Computed values

compound  space group  functional  result
AgBa2CuF2Te2  P-4m2, #115  HSE06  unit cell volume 194.4 Å³; number of formula units Z 1; volume per atom 24.30 Å³
PtTi2  I4/mmm, #139  r²SCAN+rVV10  cell volume (6 atoms) 94.61 Å³
AlAs4Ga2In  I-4, #82  PBEsol  volume of the conventional unit cell 384.2 Å³; number of formula units Z 2
CaF8Mg2Zn  Cmmm, #65  r2SCAN  unit-cell volume 292.8 Å³; number of atoms in the cell 24
Cs3Cu2I  P4/mmm, #123  MACE-MPA-0+D3(BJ) (machine-learned potential)  unit cell volume 251.3 Å³; number of formula units Z 1; volume per atom 41.89 Å³
BrFRb  Fmmm, #69  SevenNet-l3i5 (machine-learned potential)  unit cell volume (Z = 8) 685.5 Å³
B11 ZrAg  P4/nmm  PBEsol  volume of the unit cell (4 atoms) 77.53 Å³
CoIr2Rh  I-4m2, #119  r2SCAN  unit cell volume (8 atoms) 107.2 Å³
At2Cd  R-3m, #166  PET-MAD-S 1.6+D3(BJ) (machine-learned potential)  unit cell volume (hexagonal axes) 337.9 Å³; number of formula units Z 3; volume per atom 37.54 Å³
SiTi  Cmcm, #63  PBEsol  cell volume (Z = 4) 116.1 Å³
AgBiPtRh  F-43m, #216  PBEsol  volume of the conventional unit cell 278.2 Å³; number of formula units Z 4
A15 GeNb3  -  r²SCAN+D3  unit-cell volume (Z = 2) 134.1 Å³; volume per atom 16.76 Å³
Fe2NiPd3  C2/m, #12  EAM (force field)  volume of the conventional unit cell 159.4 Å³; number of formula units Z 2; volume per atom 13.28 Å³
TiPd3Sn  Cmcm  r2SCAN  unit-cell volume (20 atoms) 321.6 Å³; volume per atom 16.08 Å³
hcp Zn  P63/mmc, #194  vdW-DF  unit-cell volume (2 atoms) 30.79 Å³
C2TaW  R-3m, #166  PET-OMAD-S (machine-learned potential)  unit cell volume (hexagonal axes) 127.1 Å³; number of atoms in the cell 12
AlGaIn2P4  Cm, #8  r2SCAN  conventional cell volume (16 atoms) 366.5 Å³; volume per atom 22.91 Å³
B3BeW3  Cmcm, #63  r2SCAN  cell volume (Z = 4) 278.9 Å³
KNaNbO6Ta  R3, #146  LDA  volume of the unit cell (hexagonal axes) 362.6 Å³; number of formula units Z 3
AlRuW  I4mm, #107  r2SCAN  unit-cell volume 85.37 Å³; number of atoms in the cell 6
GeO7Sc2Ti  Cm, #8  PBEsol  unit cell volume (Z = 2) 279.5 Å³
TlAgS  P4/nmm  PET-OMat-S (machine-learned potential)  unit cell volume 147.8 Å³; number of atoms in the cell 6
BC4N4Tl  I41/a, #88  r2SCAN  unit cell volume (Z = 4) 710.8 Å³; volume per atom 17.77 Å³
CaLaP2Pt2  P-3m1, #164  r2SCAN  unit cell volume (Z = 1) 123.1 Å³
B8N8O6Ti3  P-3, #147  r²SCANh  cell volume V (25 atoms) 260.5 Å³
magnesite (CMgO3)  -  rev-vdW-DF2  unit-cell volume (hexagonal axes, Z = 6) 289.2 Å³; volume per atom 9.640 Å³
AsBrTe  P21/m, #11  HSE06+D3  cell volume V 178.4 Å³; number of formula units Z 2
A15 AuTa3  Pm-3n, #223  PET-MAD-S 1.6 (machine-learned potential)  unit-cell volume (8 atoms) 141.5 Å³
C2Na2Pt  P-3m1, #164  PET-OMat-S (machine-learned potential)  conventional cell volume (Z = 1) 93.45 Å³
HgLi4Na2Pb  P4/mmm, #123  r2SCAN  unit cell volume (Z = 1) 165.7 Å³
Ba12Sr5RhU6O36  P-1  HSE06  cell volume (60 atoms) 1019 Å³
Zn3TeS2  Cc  r²SCAN+rVV10  unit cell volume (Z = 4) 527.5 Å³